Zn₄In₃N₅F₂ in I4̄m2 | r²SCAN+rVV10 | cell volume V: 385.8 Å³ | number of atoms in the cell: 28 | volume per atom: 13.78 Å³
KBiP₂S₆ in P2₁ | r²SCAN | cell volume V (20 atoms): 501.8 Å³ | volume per atom: 25.09 Å³
Th₃N₄ in R3̄m | r²SCAN | cell volume V (hexagonal axes, 21 atoms): 357.2 Å³
MgIn2SnN4 in Pmm2 | HSE06 | cell volume V (Z = 1): 111.8 Å³
KFeRhCl6 in P312 | r²SCAN+U+rVV10 | cell volume V (9 atoms): 231.5 Å³
SrNiRuGe2 in I-4m2 | r²SCAN+rVV10 | cell volume V: 182.7 Å³ | number of atoms in the cell: 10
In₂AlNAs₂ in P3m1 | SG4 | cell volume V (6 atoms): 130.5 Å³
Zr₂AgCd in P4mm | r²SCAN | cell volume V: 83.56 Å³ | number of atoms in the cell: 4
TiO2-II in Pbcn | Buckingham (force field) | cell volume V (12 atoms): 120.1 Å³
CuAgIn in Cc | HSE06 | cell volume V (12 atoms): 211.3 Å³ | volume per atom: 17.61 Å³
PtNiCu₂ in I4̄m2 | PET-OMat-S (machine-learned potential) | cell volume V (8 atoms): 100.7 Å³
C₈H₉NO₃ in P1̄ | r²SCAN+rVV10 | cell volume V: 358.7 Å³ | number of formula units Z: 2
Ga₂InAs₂Sb in P3m1 | GAM | cell volume V: 350.5 Å³ | number of atoms in the cell: 12 | volume per atom: 29.21 Å³
LiHfPtGa in F4̄3m | LAK | cell volume V: 251.7 Å³ | number of atoms in the cell: 16
Cr2S3 in R-3c | r²SCAN+rVV10 | cell volume V (hexagonal axes): 507.9 Å³ | number of formula units Z: 6
BaMgAu₂V₂O₈ in P3̄ | PBEsol | cell volume V (14 atoms): 188.9 Å³
YbTe in Fm-3m | SCAN | cell volume V (Z = 4): 242.3 Å³
MnFePtPd in P4mm | MACE-MPA-0 (machine-learned potential) (remark: not the ground state) | cell volume V: 58.90 Å³ | number of formula units Z: 1
Zn5AgSi in P4/mmm | r²SCAN | cell volume V: 109.5 Å³ | number of formula units Z: 1
Hf2ZrNbO8 in Pmm2 | SevenNet-l3i5 (machine-learned potential) | cell volume V: 137.1 Å³ | number of atoms in the cell: 12
BaFe₂HfO₆ in R32 | r²SCAN | cell volume V (hexagonal axes): 362.1 Å³ | number of atoms in the cell: 30
α-BiNbO₄ | r²SCAN | cell volume V (Z = 4): 335.8 Å³ | volume per atom: 13.99 Å³
CrFeIr₂ in P2/m | PET-OMat-S (machine-learned potential) | cell volume V (8 atoms): 101.8 Å³
LiPbAlS₄ in I4̄ | r²SCAN | cell volume V (Z = 2): 338.9 Å³ | volume per atom: 24.21 Å³
La15YSi24O72 in P1 | r²SCAN | cell volume V (112 atoms): 1613 Å³ | volume per atom: 14.40 Å³
Zr2TiTaSi8 in P2 | MACE-MPA-0 (machine-learned potential) | cell volume V (12 atoms): 183.3 Å³ | volume per atom: 15.27 Å³
ordered Hg₀.₅Zn₀.₅S₀.₂₅Te₀.₇₅ in Pmmm | MACE-MPA-0 (machine-learned potential) | cell volume V (8 atoms): 206.7 Å³ | volume per atom: 25.84 Å³
Sc₂OsNi in P4/mmm | PET-OMat-S (machine-learned potential) | cell volume V: 65.47 Å³ | number of formula units Z: 1
Ca₂MgAsSb in Cmc2₁ | r²SCAN+D3(BJ) | cell volume V: 546.6 Å³ | number of formula units Z: 4
GaBP2 in P-4m2 | r²SCAN | cell volume V (4 atoms): 62.58 Å³
ScTe in P63/mmc | PBEsol | cell volume V (Z = 4): 195.3 Å³
Na₂CaBr₄ in C2/m | PET-OMat-S (machine-learned potential) | cell volume V (14 atoms): 443.4 Å³